1. Ge$_{3}$As$_{2}$Te$_{6}$ (R3m), conduction electrons: HSE06 + spin-orbit coupling S (600 K, doping 1e+18 cm⁻³) 39 uV/K, S (600 K, doping 1e+19 cm⁻³) 37 uV/K
2. Sr$_{3}$CaBr$_{8}$ (I4/mmm): SevenNet-0 (machine-learned potential) B$_{0}$ 30 GPa
3. BeAl2O4 (Pnma): DD-RSH-CAM calculated bandgap energy 10.40 eV; vs experimental value: band gap = 9.0 eV (chrysoberyl, single crystal)
4. CaIrO$_{3}$ (011) surface (Cmcm), terminated by 2 O, with O beneath: r²SCAN surface formation energy 1.31 J/m2
5. zinc-blende AlP (F-43m): r2SCAN + spin-orbit coupling intrinsic carrier concentration n$_{i}$ at T = 900 K 8.7e+14 cm^-3
6. As2Ge3S3Te3 (R3m): r2SCAN+SOC calculated bandgap energy 0.00 eV
7. Ca2ZnN2 (I4/mmm): HSE06 + spin-orbit coupling S$_{undoped}$(900 K) with DOS scattering 282 uV/K
8. MnPt4 (I4/m): r²SCAN √⟨u_c²⟩ of Mn at 298 K 0.077 Å, r.m.s. amplitude of thermal vibration of Mn transverse to the c-axis at T = 298 K 0.075 Å, √⟨u_c²⟩ of Pt at 298 K 0.067 Å, r.m.s. amplitude of thermal vibration of Pt transverse to the c-axis at T = 298 K 0.069 Å
9. CaMgTaN$_{3}$ (P2$_{1}$/m): r²SCAN principal component of the electric field gradient at the calcium site -3.06 ×10²¹ V/m², Ca quadrupolar asymmetry parameter η$_{Q}$ 0.22, magnitude of the Ca quadrupole coupling constant 3.02 MHz, highest nuclear quadrupole resonance frequency of calcium 0.643 MHz, principal component of the electric field gradient at the magnesium site 1.68 ×10²¹ V/m², Mg quadrupolar asymmetry parameter η$_{Q}$ 0.08
10. Y$_{2}$CuSn$_{3}$ (Fmmm): r²SCAN Bader partial charge averaged over Y sites 1.60 e, Bader partial charge averaged over Cu sites -0.54 e, Bader partial charge averaged over Sn sites -0.89 e
11. C$_{7}$H$_{5}$N$_{3}$O$_{2}$ (P$\bar{1}$): r2SCAN+rVV10 modulus of rigidity 7.0 GPa, elastic modulus (E) 18.3 GPa, Poisson ratio (ν) 0.30, crystal density 1.60 g/cm³, K 12.5 GPa, universal anisotropy index A^U 9.1
12. Ta$_{4}$Ni$_{9}$Cu$_{3}$ (Pmm2): r²SCAN unscreened Drude plasma energy 3.55 eV, lowest principal unscreened plasma frequency 3.13 eV, energy of the lowest-lying plasmon 15.90 eV, α$_{s}$ (opaque sample) 44 %, fraction of daylight transmitted by a 10-nm-thick film 16 %, hyperbolic bandwidth 0.00 eV
13. ZrRu$_{2}$Zn (P4/mmm): HSE12s lowest zone-center optical phonon frequency (negative if imaginary) 103.2 cm^-1
14. Sr$_{6}$Pd$_{5}$O$_{15}$ (C2), point defect S$_{\mathrm{O}}$, 2b lattice site, (x, y, z) = (0, 0.32, 0.5), host decomposition phases as chemical reservoirs: r2SCAN with HSE06 band edges (remark: further charges may be stable) charge-state 0 formation energy (E$_{F}$ at the VB maximum) 8.54 eV
15. Sc$_{2}$MgPt$_{4}$Zn (R$\bar{3}$m): r²SCAN spectral reflectance R(λ) at 450 nm 33 %, spectral reflectance R(λ) at 550 nm 57 %, spectral reflectance R(λ) at 633 nm 77 %, spectral reflectance R(λ) at 650 nm 79 %
16. Fe5CoPt4 (Pmmm): r2SCAN + spin-orbit coupling Co orbital moment for magnetization along the b axis 0.066 Bohr magnetons
17. Au$_{5}$GaAl (Imma): r²SCAN unscreened Drude plasma energy 5.91 eV, plasmonic figure of merit −ε′/ε″ at 633 nm 1.6, α$_{s}$ (opaque sample) 20 %, fraction of daylight transmitted by a 10-nm-thick film 29 %, hyperbolic bandwidth 0.00 eV, interband ε$_{2}$ averaged over 800–2500 nm 61
18. Rb$_{2}$OsO$_{2}$Br$_{4}$ (I4/mmm): r2SCAN+rVV10 shifted to the HSE06 gap ordinary-ray index of refraction at a wavelength of 589 nm 2.02, real part of the refractive index for E ∥ c at 589 nm 2.12
19. HfNbC$_{2}$ (R$\bar{3}$m): r²SCAN ω$_{p}$ 5.84 eV, rms electron group velocity at E$_{F}$ 7.10 ×10⁵ m/s, electrical resistivity times electron MFP 10.6 ×10⁻¹⁶ Ω m², lowest free-carrier plasma energy 5.75 eV, maximum plasma frequency 6.02 eV, ρ × λ (best axis) 9.82 ×10⁻¹⁶ Ω m²
20. Y$_{2}$ScRu$_{2}$ (Immm): r²SCAN ε$_{2}$ at 3 eV excluding the intraband (Drude) term 17, ε$_{2}$ at 5 eV excluding the intraband (Drude) term 6.5
21. junction between β-(Al$_{x}$Ga$_{1-x}$)$_{2}$O$_{3}$ (x = 0.25) and β-Al$_{x}$In$_{1-x}$GaO$_{3}$ (x = 0.75), (010) orientation, at the in-plane lattice constant of β-Al$_{0.75}$In$_{0.25}$GaO$_{3}$: a dielectric-dependent hybrid + spin-orbit coupling (remark: this method failed a lab check: barrier for holes) valence band offset of the first layer with respect to the second layer 0.048 eV
22. SrNiPdAs$_{2}$ (I4/mmm): r²SCAN strontium 4d density of states at the Fermi energy per eV per strontium atom 0.23, nickel 3d density of states at the Fermi energy per eV per nickel atom 0.64, palladium 4d density of states at the Fermi energy per eV per palladium atom 0.33, arsenic 4s density of states at the Fermi energy per eV per arsenic atom 0.044, arsenic 4p density of states at the Fermi energy per eV per arsenic atom 0.43
23. CuMg$_{2}$InS$_{4}$ (I$\bar{4}$2m): r²SCAN Frohlich constant for electrons 0.507, polaron binding energy E$_{pol}$ (electron) 22 meV, effective mass of the electron polaron 0.25 m_0, hole Fröhlich coupling constant 1.54, polaron binding energy E$_{p}$ (holes) 68 meV
24. Cs$_{2}$KMnAs$_{2}$ (Ibam): r2SCAN+rVV10 enthalpy of formation -0.56 eV per atom